According to GGA-PBEsol, Cu2SrO3 (Pmmn, orthorhombic) has a volume of 13 Å³ per atom. At the r²SCAN level, Ca4Mg13Al12 (I-43m) shows a volume of 21 Å³ per atom.